Computed values

tetragonal CdHg2STe2 [No. 119], on the lattice of Hg2ZnSTe2
functional: HSE12
calculated VBM–CBM gap: 0.94 eV

tetragonal Zn5NiSc [No. 123]
functional: r2SCAN meta-GGA
stiffness matrix element C11: 157 GPa
stiffness matrix element C12: 43.0 GPa
stiffness matrix element C13: 79.8 GPa
stiffness matrix element C33: 131 GPa
stiffness matrix element C44: 62.4 GPa
stiffness matrix element C66: 36.9 GPa

orthorhombic Ga4ZnAu [No. 16]
functional: r2SCAN meta-GGA
real dielectric function ε_1(633 nm): -36
ε_2 at 633 nm: 31

cubic strontium dichloride
functional: r2SCAN+rVV10 and r2SCAN
hole polaron coupling constant (Froehlich alpha): 5.70
mean polar LO phonon energy: 29 meV

CaCu6Si2 [P4/mmm]
functional: HSE06 hybrid DFT
calculated VBM–CBM gap: 0.00 eV

orthorhombic Zn2Cu2La3Si4 [No. 71]
functional: r2SCAN meta-GGA
La 5d partial density of states at the Fermi level per eV per La atom: 0.79
La 4f partial density of states at the Fermi level per eV per La atom: 0.060
Cu 3d partial density of states at the Fermi level per eV per Cu atom: 0.10
Zn 3d partial density of states at the Fermi level per eV per Zn atom: 0.012
Si 3p partial density of states at the Fermi level per eV per Si atom: 0.20

rhombohedral Ga2Ru2V3 [No. 166]
functional: r2SCAN meta-GGA
ΔH_f: -0.43 eV atom⁻¹

rhombohedral ZrHTeBr [No. 160]
functional: r2SCAN+rVV10 shifted to the HSE06 gap
n(E ⊥ c) at 589 nm: 3.66
refractive index along the c axis at 589 nm: 3.00